Simulation summary

HgZn4SeTe4 (R3m, rhombohedral) by Stillinger-Weber (force field) → Hill-averaged shear modulus GH 20.15 GPa, VRH-averaged elastic modulus E 53.71 GPa, elastic modulus C11 78.05 GPa, elastic modulus C12 39.36 GPa, elastic modulus C13 39.29 GPa, elastic modulus C33 91.34 GPa
ZnCu3Sn3SiP8 (C2, monoclinic) by PET-MAD-S 1.6 (machine-learned potential) → Hill-averaged shear modulus GH 27.42 GPa, VRH-averaged elastic modulus E 73.40 GPa, maximum phonon frequency at Γ (simulation cell) 403.3 cm^-1, energy relative to the composition-weighted average of Zn4Sn3SiP8 and Cu4Sn3SiP8 in their C2 forms 10.80 meV/atom, ν (Hill average) 0.338, polycrystalline longitudinal sound velocity 5.004 km s⁻¹
strontium hexafluorosilicate (Fm-3m, cubic) by PBEsol → Hill-averaged shear modulus GH 22.36 GPa, VRH-averaged elastic modulus E 59.50 GPa, elastic modulus C11 152.1 GPa, elastic modulus C12 11.81 GPa, elastic modulus C44 7.74 GPa
CeReIn5 (P4/mmm, tetragonal) by MACE-MPA-0 (machine-learned potential) → Hill-averaged shear modulus GH 42.90 GPa, VRH-averaged elastic modulus E 107.3 GPa, elastic modulus C11 133.2 GPa, elastic modulus C12 25.40 GPa, elastic modulus C13 54.80 GPa, elastic modulus C33 109.6 GPa
YInOSe2 (P4/nmm, tetragonal) by PBEsol → Hill-averaged shear modulus GH 33.19 GPa, VRH-averaged elastic modulus E 87.08 GPa, ν (Hill average) 0.312, polycrystalline longitudinal sound velocity 4.478 km s⁻¹, transverse elastic wave velocity in the polycrystal 2.341 km s⁻¹
L12 CrCo3 (Pm-3m, cubic) by MACE-MPA-0 (machine-learned potential) → Hill-averaged shear modulus GH 122.6 GPa, VRH-averaged elastic modulus E 304.9 GPa, elastic modulus C11 310.7 GPa, elastic modulus C12 141.7 GPa, elastic modulus C44 157.3 GPa, ν (Hill average) 0.243
La3GeS2 (Immm) by MACE-MPA-0 (machine-learned potential) → Hill-averaged shear modulus GH 36.11 GPa, VRH-averaged elastic modulus E 91.83 GPa, ν (Hill average) 0.272, polycrystalline longitudinal sound velocity 4.531 km s⁻¹, transverse elastic wave velocity in the polycrystal 2.537 km s⁻¹, Debye temperature from elastic constants 279.2 K
In5GaAs4Sb2 (Pmm2, orthorhombic) by PET-MAD-S 1.6 (machine-learned potential) → Hill-averaged shear modulus GH 25.08 GPa, VRH-averaged elastic modulus E 64.76 GPa, ν (Hill average) 0.291, empirically predicted hardness HV 3.787 GPa, polycrystalline longitudinal sound velocity 3.909 km s⁻¹, transverse elastic wave velocity in the polycrystal 2.122 km s⁻¹